r2SCAN meta-GGA run on Ba2Pd3PtSn4 [P-4m2] finished: reflectance (450 nm) = 38 %, reflectance (550 nm) = 62 %, reflectance (633 nm) = 63 %, reflectance (650 nm) = 64 %
HSE06 hybrid DFT run on BaZn3Sn4O12 [Im-3], interstitial H finished: transition level above valence band (+1/0) = 2.95 eV, transition level below conduction band (+1/0) = 0.00 eV